First-principles data

Within r2SCAN with HSE06 band edges, Pb/InAlP₂(001) (remark: this method failed a lab check: a barrier's change between two contacts on one III–V crystal; this method failed a lab check: a barrier's change between two nitrides or other such compounds on Si or Ge) is found to have a Φ_Bn of 1.53 eV and a Φ_Bp of 0.71 eV. Ta2PdS5 (space group Cmcm) was studied in r2SCAN+rVV10, where its crystal density equals 6.32 g/cc, its decomposition energy (negative if stable) equals 60 meV atom⁻¹, its atomization energy per atom equals 5.54 eV/atom and its electronic DOS g(E_F) equals 0.05 per eV per atom. Within rVV10, MnTe₄Ti (space group No. 164) (P = 2 GPa) is found to have a density of states within about 0.2 eV of the Fermi energy of 0.600 states/eV per atom, a spin polarization near E_F of -21.84 % and a highest spin moment of any atom of 2.895 Bohr magnetons. Within r2SCAN with spin–orbit coupling, conduction electrons in CaF₅Rh (space group No. 15) (remark: The undoped crystal's own electrons and holes change the coefficient by 10 μV/K or more up to 10¹⁸ per cm³ at 900 K, and the second set's often at heavier doping and lower temperature too. Those values hang on the gap, and on giving electrons and holes the same relaxation time. r2SCAN usually makes a gap too narrow. HSE06 gives these bands a gap of 3.11 eV) is found to have a maximum power factor divided by relaxation time at room temperature of 26 ×10¹⁰ W/(m K² s), a maximum power factor divided by relaxation time at 600 K of 43 ×10¹⁰ W/(m K² s) and a maximum power factor divided by relaxation time at 900 K of 53 ×10¹⁰ W/(m K² s). HgInSc₂ (space group No. 225) was studied in SevenNet-0 (machine-learned potential), where its heat of formation equals -0.47 eV/atom. Within r2SCAN+U shifted to the HSE06 gap, CoFe₄O₈Zn (space group No. 216) is found to have a 589 nm absorption coefficient due to k-conserving transitions of 0.00 per μm and an ideal solar cell efficiency for a 0.5 μm thick absorber with direct absorption only of 4.2 %. Within HSE06 with spin–orbit coupling, hole transport in CaTe₂ (space group No. 140) is found to have a maximum power factor divided by relaxation time at room temperature of 3.2 ×10¹⁰ W/(m K² s), a maximum power factor divided by relaxation time at 600 K of 9.0 ×10¹⁰ W/(m K² s) and a maximum power factor divided by relaxation time at 900 K of 16 ×10¹⁰ W/(m K² s). Within r2SCAN+rVV10, AgBr₅CdRb₂ (space group No. 36) is found to have an electron density-of-states effective mass of 0.38 m0, an electron effective density of states (Nc) at room temperature of 5.9e+18 cm^-3, an energy of the next conduction band above the lowest one of 0.55 eV, a hole effective mass of 2.3 m0, a m*_DOS,h of 3.5 m0 and an effective density of states in the valence band at room temperature of 1.6e+20 cm^-3.